formula & symmetry & system & theory & remark & result \\
\hline
Cd2Ru(CN)6 & P-31m, no. 162 & electrons in the conduction band & r²SCAN+SOC & - & Seebeck coefficient at 300 K (doping 1e+18 per cm³) -465 μV/K; Seebeck coefficient at 300 K (doping 1e+19 per cm³) -271 μV/K; Seebeck coefficient at 300 K (doping 1e+20 per cm³) -106 μV/K; Seebeck coefficient at 300 K (doping 1e+21 per cm³) -67 μV/K \\
HfSi2O6 & C2/c, no. 15 & holes & r²SCAN+SOC & - & Seebeck coefficient at 300 K (doping 1e+18 per cm³) 711 μV/K; Seebeck coefficient at 300 K (doping 1e+19 per cm³) 513 μV/K; Seebeck coefficient at 300 K (doping 1e+20 per cm³) 316 μV/K; Seebeck coefficient at 300 K (doping 1e+21 per cm³) 135 μV/K \\
AlPSe2S2 & P222, no. 16 & holes & HSE06+SOC & - & Seebeck coefficient at 300 K (doping 1e+18 per cm³) 556 μV/K; Seebeck coefficient at 300 K (doping 1e+19 per cm³) 359 μV/K; Seebeck coefficient at 300 K (doping 1e+20 per cm³) 176 μV/K; Seebeck coefficient at 300 K (doping 1e+21 per cm³) 42 μV/K \\
CsAuTe & Pmma, no. 51 & electrons in the conduction band & r²SCAN+SOC & - & Seebeck coefficient at 300 K (doping 1e+18 per cm³) -390 μV/K; Seebeck coefficient at 300 K (doping 1e+19 per cm³) -200 μV/K; Seebeck coefficient at 300 K (doping 1e+20 per cm³) -59 μV/K \\
orpiment (As2S3) & P21/c & electrons & HSE06+SOC & - & Seebeck coefficient at 300 K (doping 1e+18 per cm³) -645 μV/K; Seebeck coefficient at 300 K (doping 1e+19 per cm³) -447 μV/K; Seebeck coefficient at 300 K (doping 1e+20 per cm³) -250 μV/K; Seebeck coefficient at 300 K (doping 1e+21 per cm³) -74 μV/K \\
Sb2O3 & Pccn, no. 56 & electrons in the conduction band & r²SCAN+SOC & - & Seebeck coefficient at 300 K (doping 1e+18 per cm³) -481 μV/K; Seebeck coefficient at 300 K (doping 1e+19 per cm³) -286 μV/K; Seebeck coefficient at 300 K (doping 1e+20 per cm³) -115 μV/K; Seebeck coefficient at 300 K (doping 1e+21 per cm³) -30 μV/K \\
KNa3WO5 & C2/m, no. 12 & electrons in the conduction band & HSE06+SOC & The electrons are so heavy that they may hop rather than move in bands, which the calculation assumes & Seebeck coefficient at 300 K (doping 1e+18 per cm³) -755 μV/K; Seebeck coefficient at 300 K (doping 1e+19 per cm³) -556 μV/K; Seebeck coefficient at 300 K (doping 1e+20 per cm³) -358 μV/K; Seebeck coefficient at 300 K (doping 1e+21 per cm³) -160 μV/K \\
Hf3Ni4Sb4 & I-42m, no. 121 & electrons in the conduction band & r²SCAN+SOC & The undoped crystal's own electrons and holes change the coefficient by 10 μV/K or more up to 10¹⁸ per cm³ at 600 K and up to 10¹⁹ at 900 K, and the second set's often at heavier doping and lower temperature too. Those values hang on the gap, and on giving electrons and holes the same relaxation time. HSE06 gives these bands a gap of 0.84 eV & Seebeck coefficient at 300 K (doping 1e+18 per cm³) -574 μV/K; Seebeck coefficient at 300 K (doping 1e+19 per cm³) -377 μV/K; Seebeck coefficient at 300 K (doping 1e+20 per cm³) -189 μV/K; Seebeck coefficient at 300 K (doping 1e+21 per cm³) -55 μV/K \\
La3TiP5 & P63/mcm, no. 193 & holes & r²SCAN+SOC & The undoped crystal's own electrons and holes change the coefficient by 10 μV/K or more up to 10²¹ per cm³ at 300 K, up to 10²¹ at 600 K and up to 10²¹ at 900 K, and the second set's often at heavier doping and lower temperature too. Those values hang on the overlap, and on giving electrons and holes the same relaxation time. r2SCAN can close a real gap. HSE06 gives these bands no gap & Seebeck coefficient at 300 K (doping 1e+18 per cm³) 12 μV/K; Seebeck coefficient at 300 K (doping 1e+19 per cm³) 12 μV/K; Seebeck coefficient at 300 K (doping 1e+20 per cm³) 11 μV/K; Seebeck coefficient at 300 K (doping 1e+21 per cm³) 6 μV/K \\
HgGeS & Pmmn, no. 59 & electrons in the conduction band & r²SCAN+SOC & The undoped crystal's own electrons and holes change the coefficient by 10 μV/K or more up to 10²⁰ per cm³ at 300 K, up to 10²⁰ at 600 K and up to 10²⁰ at 900 K, and the second set's often at heavier doping and lower temperature too. Those values hang on the overlap, and on giving electrons and holes the same relaxation time. r2SCAN can close a real gap. HSE06 gives these bands no gap & Seebeck coefficient at 300 K (doping 1e+18 per cm³) -8 μV/K; Seebeck coefficient at 300 K (doping 1e+19 per cm³) -8 μV/K; Seebeck coefficient at 300 K (doping 1e+20 per cm³) -14 μV/K; Seebeck coefficient at 300 K (doping 1e+21 per cm³) -35 μV/K \\
FeAsSe & P21/c & electrons & r²SCAN+SOC & The undoped crystal's own electrons and holes change the coefficient by 10 μV/K or more up to 10¹⁹ per cm³ at 600 K and up to 10²⁰ at 900 K, and the second set's often at heavier doping and lower temperature too. Those values hang on the gap, and on giving electrons and holes the same relaxation time. r2SCAN usually makes a gap too narrow & Seebeck coefficient at 300 K (doping 1e+18 per cm³) -634 μV/K; Seebeck coefficient at 300 K (doping 1e+19 per cm³) -437 μV/K; Seebeck coefficient at 300 K (doping 1e+20 per cm³) -247 μV/K; Seebeck coefficient at 300 K (doping 1e+21 per cm³) -112 μV/K \\
half-Heusler ZrPdSn & - & electrons in the conduction band & HSE06+SOC & - & Seebeck coefficient at 300 K (doping 1e+18 per cm³) -528 μV/K; Seebeck coefficient at 300 K (doping 1e+19 per cm³) -332 μV/K; Seebeck coefficient at 300 K (doping 1e+20 per cm³) -148 μV/K; Seebeck coefficient at 300 K (doping 1e+21 per cm³) -39 μV/K \\